Crystal	Space group	System	observed	Method	Computed band gap [eV]
HgNTi3	Cmcm	-	-	r2SCAN	0.00
Ga2Al3P4As	R3m	(11-20) surface, 3.9 Å film	-	r²SCAN+rVV10	2.28
O5SbTa	I4mm	-	-	HSE06@PBE	3.81
rutile O2Sn	-	+2% isotropic strain within the (001) plane	O2Sn (P42/mnm): band gap 3.5 eV (n-type electrode)	HSE06@PBE	2.17
Al2B2Ru3	Cmmm	spin-restricted	-	r2SCAN	0.00
Ba2Cl6Ra	P-62m	-	-	HSE06	5.88
CCdN2	R-3m	-	-	HSE06	3.63
F6PaRb	Fm-3m	-	-	r2SCAN	5.13
rock-salt BaTe	Fm-3m	under uniaxial strain of +1.5% in the [001] direction	-	PBE0@PBE	2.87
AgAs5BiP8Sb	P21/m	-	-	r2SCAN	1.51
NaP2SbSe6	P21	-	-	r2SCAN	1.98
ilmenite MgO3Sn	-	-	MgO3Sn (phase not stated): optical gap 3.38 eV (film, direct allowed, spray-deposited from 1:1 Mg:Sn solution, annealed at 500 C, Tauc plot)	HSE06@PBE	4.38